DFT results

r2SCAN gives orthorhombic Cr2MnSi6 (C222) a d(log moment)/d(log volume) of 4.47 and a bulk modulus of 198 GPa.